DFT results

| compound | space group | theory | spectral width of the transparent region above the lowest plasmon frequency [eV] | width of the hyperbolic energy window [eV] | metric chroma (C*) | lightness L* | a* (CIE 1976 L*a*b*) | yellowness (b*) |
|---|---|---|---|---|---|---|---|---|
| Au₄Cs | No. 69 | r2SCAN | 0.00 | 1.27 | 4 | 73 | 3 | 3 |
| AgBa₂Tl₂O₆ | No. 139 | r2SCAN | 1.13 | 0.96 | 7 | 45 | -4 | -6 |
| Al₂NiLi | No. 225 | r2SCAN | 0.00 | 0.00 | 21 | 67 | -10 | -18 |
| ZrScN₂ | No. 166 | r2SCAN | 0.38 | 0.00 | 74 | 78 | 20 | 71 |